Calculated properties

Crystal, Symmetry, Method, Result
RbAuS2O8, No. 2, r²SCAN, S–O nearest-neighbor distance 1.44 Å; Au–O nearest-neighbor distance 2.00 Å; Rb–O nearest-neighbor distance 3.00 Å
Bi2SeO10Te2, No. 15, r²SCAN, Se–O nearest-neighbor distance 1.65 Å; Te–O nearest-neighbor distance 1.87 Å; Bi–O nearest-neighbor distance 2.21 Å
HfEuF7, No. 4, r²SCAN, Hf–F nearest-neighbor distance 2.00 Å; Eu–F nearest-neighbor distance 2.22 Å
Pd2RhMg3Y3, No. 189, r²SCAN, Mg–Rh nearest-neighbor distance 2.70 Å; Mg–Pd nearest-neighbor distance 2.86 Å; Y–Rh nearest-neighbor distance 3.00 Å
Tl2Rb2Se2S, No. 12, r²SCAN+rVV10, Tl–S nearest-neighbor distance 2.64 Å; Tl–Se nearest-neighbor distance 2.87 Å; Rb–S nearest-neighbor distance 3.28 Å
Pt2RbS3, No. 166, r²SCAN, Pt–S nearest-neighbor distance 2.34 Å; Rb–S nearest-neighbor distance 3.45 Å
Ga7Zn5, No. 12, r²SCAN, Zn–Ga nearest-neighbor distance 2.56 Å; shortest Ga–Ga distance 2.57 Å; shortest Zn–Zn distance 2.67 Å
CrCa2O4, No. 5, r²SCAN+U, Cr–O nearest-neighbor distance 1.83 Å; Ca–O nearest-neighbor distance 2.26 Å
RhFe4Zr5, No. 123, r²SCAN, Zr–Fe nearest-neighbor distance 2.74 Å; Zr–Rh nearest-neighbor distance 2.84 Å
Pa2BaN4, No. 227, r²SCAN, Pa–N nearest-neighbor distance 2.31 Å; Ba–N nearest-neighbor distance 2.66 Å
CdHgSrF6, No. 163, r²SCAN, Cd–F nearest-neighbor distance 2.23 Å; Hg–F nearest-neighbor distance 2.31 Å; Sr–F nearest-neighbor distance 2.44 Å
MgY4S2, No. 63, r²SCAN+rVV10, Y–S nearest-neighbor distance 2.70 Å; Y–Mg nearest-neighbor distance 3.12 Å